Formula, Space group, Case, Functional, Result
cobalt titanium iodide (CoTiI6), #12, -, r2SCAN+U+rVV10, atomic volume 35.6 Å^3/atom
BaAgAlF6, P312, -, r2SCAN, "bulk/shear modulus ratio 4.10; longitudinal wave speed cL 4.17 km/s; transverse wave speed cT 1.79 km/s; vm 2.02 km/s; θD 238 K; κL,min 0.67 W/(m·K)"
iron antimonide (Fe5Sb4), #44, -, PBEsol+DMFT, largest local d moment surviving at long times in the paramagnet 2.063 Bohr magnetons; maximum short-time (τ = 0) d-shell moment 2.453 Bohr magnetons
Magnéli phase V5O9, -, -, r2SCAN+U, "fraction of incident sunlight absorbed by an opaque specimen 74 %; luminous transmittance of a 10 nm thick film 75 %; bandwidth of hyperbolic dispersion 0.00 eV; mean ε2 over 800–2500 nm (interband only, no Drude term) 9.8"
beta-aluminum trifluoride, -, "Li in an interstitial position, at the chemical potential limit most favorable to the defect", r2SCAN with HSE06 band edges, E_form at the VBM (q = +1) -6.19 eV; E_form at the VBM (q = 0) 3.17 eV; E_form at the VBM (q = -1) 14.14 eV
C40 titanium disilicide, -, -, r2SCAN, sum of the 0 K compliance matrix elements S11 and S12 2.68 1/TPa; elastic compliance S13 at 0 K -0.25 1/TPa; elastic compliance S33 at 0 K 2.47 1/TPa
calcium indium tin oxide (CaIn2SnO6), #146, -, r2SCAN, calcium phonon band centre 241 cm^-1; indium phonon band centre 170 cm^-1; tin phonon band centre 209 cm^-1; oxygen phonon band centre 426 cm^-1
MgGe2SeCl4, #156, -, r2SCAN, formation enthalpy -1.14 eV atom⁻¹